Zn3BeS4 (Pmn21, No. 31) was studied in r2SCAN+rVV10, where its volume of the unit cell equals 287.5 Å³ and its number of formula units Z equals 2.
Within SevenNet-0+D3(BJ) (machine-learned potential), HfZrCl8 (P-1, No. 2) is found to have a volume of the conventional unit cell of 534.9 Å³ and a number of formula units Z of 2.